Calculations on Ba2YbTaO6 [Fm-3m] with DFT-r2SCAN yield a volume of the unit cell (Z = 4) of 592.4 Å³ and a volume per atom of 14.81 Å³.
Calculations on CuS₄Sn₂Y [P2/m] with DFT-r2SCAN yield a volume of the unit cell (8 atoms) of 176.2 Å³.
With DFT-r2SCAN, we obtain for Ba₄CdIr₅ [Pmmm] a volume of the unit cell (10 atoms) of 255.1 Å³.
Calculations on AlGa₃S₄SeTe [Cm] with DFT-PBEsol yield a volume of the unit cell of 465.3 Å³, a number of atoms in the cell of 20 and a volume per atom of 23.27 Å³.
Calculations on CuLaNiSi₂ [I4̄m2] with r2SCAN+SOC yield a volume of the unit cell of 166.1 Å³, a number of formula units Z of 2 and a volume per atom of 16.61 Å³.
With DFT-PBEsol, we obtain for α-NaMnO2 [C2/m] a volume of the unit cell (Z = 2) of 85.75 Å³.
Calculations on F₁₁K₅O₂TiW [Cm] with DFT-r2SCAN yield a volume of the unit cell of 706.4 Å³ and a number of atoms in the cell of 40.
With DFT-r2SCAN, we obtain for AlNi₄Sr [Cmmm] a volume of the unit cell (Z = 2) of 177.1 Å³.